First-principles data

Compound & Space group & Functional & Result \\
\hline
Ag$_{3}$ZnIn$_{2}$ & C2/c & DFT-r2SCAN & Drude plasma energy ħΩ_p 5.88 eV; Fermi velocity v$_{F}$ (rms) 9.82 ×10⁵ m/s; interconnect figure of merit ρλ 14.9 ×10⁻¹⁶ Ω m²; minimum unscreened plasma frequency 5.46 eV; maximum plasma energy ħω_p 6.17 eV; resistivity scaling figure of merit ρλ for the best axis 13.9 ×10⁻¹⁶ Ω m² \\
MoFe$_{4}$Ni & F$\bar{4}$3m & DFT-r2SCAN & Drude plasma energy ħΩ_p 3.37 eV; Fermi velocity v$_{F}$ (rms) 2.57 ×10⁵ m/s; interconnect figure of merit ρλ 12.5 ×10⁻¹⁶ Ω m²; charge-current spin polarization P$_{j}$ -30 % \\